fluoborite (Mg₃BO₃F₃), vacancy on the F sublattice (VF), growth conditions giving the lowest defect formation energy
functional: r2SCAN with HSE06 band edges
formation energy at the VBM for charge state +1: -3.18 eV
formation energy at the VBM for charge state 0: 1.94 eV
formation energy at the VBM for charge state -1: 8.48 eV